* Rh-Co-Al compound Rh₂CoAl₄ (#166): DFT (PBEsol) B_0 166 GPa
* bismuth iodide (BiI₃) (#162): r2SCAN+SOC (remark: The undoped crystal's own electrons and holes change the coefficient by 10 μV/K or more up to 10¹⁸ per cm³ at 900 K, and the second set's often at heavier doping and lower temperature too. Those values hang on the gap, and on giving electrons and holes the same relaxation time. r2SCAN usually makes a gap too narrow. HSE06 gives these bands a gap of 1.53 eV) intrinsic Seebeck coefficient along the a axis at 900 K -553 uV/K, thermopower S (undoped, c direction, 900 K) -348 uV/K
* Mn₂GaC MAX phase, double counting: fixed, bands: r2scan, kelvin: 600: r2SCAN+DMFT at 600 K with a fixed double counting, paramagnetic gap in the paramagnetic DMFT spectral function 0.0 eV, max. local √⟨m_z²⟩ (DMFT) 2.39 μ_B
* InGa₅P₃Sb₃ (#156): DFT (r2SCAN) lowest ω_opt(Γ) (< 0 if imaginary) 28.11 cm⁻¹
* Sr₈Sb₅Te (#82), calcium-for-strontium substitution (Ca_Sr) (site 1 of 2), substitution level 1/16: DFT (LDA) (remark: doubtful: it includes the strain energy of another functional's geometry) energy of substitution 0.18 eV
* C18H9Cl3FeI2 (P-1): r2SCAN+rVV10 distance between the nearest carbon and hydrogen atoms 1.08 angstrom, shortest C–C distance 1.21 angstrom, distance between the nearest carbon and chlorine atoms 1.72 angstrom, distance between the nearest iron and carbon atoms 2.02 angstrom, distance between the nearest carbon and iodine atoms 2.08 angstrom
* ZnPtF5 (C2/c): DFT (r2SCAN) conduction-band effective mass along the [101] axis 0.31 m0
* silver zirconium selenide (Ag₄ZrSe₄) (#121): r2SCAN and r2SCAN+rVV10 max. polar LO freq. 279 cm⁻¹
* InSbGeS₄ (#160): r2SCAN+rVV10 mean atomic volume 22.2 Å³ per atom
* AgNiTe4 (P2/m): r2SCAN+rVV10 hyperbolic window width 0.00 eV, mean ε2 over 800–2500 nm (interband only, no Drude term) 54
* copper aluminum silicide (Cu₆Al₂Si) (#71): DFT (r2SCAN) magnetization M 0.00 Bohr magnetons per atom
* Cr₃GeN (#113): DFT (r2SCAN) (remark: metallic, and in good metals electrons carry most of the heat) ratio of bulk modulus to shear modulus 1.94, v_l 5.77 km/s, transverse elastic wave velocity v_t 3.19 km/s, average speed of sound 3.55 km/s, Debye temperature 455 K, minimum lattice thermal conductivity 1.3 W/mK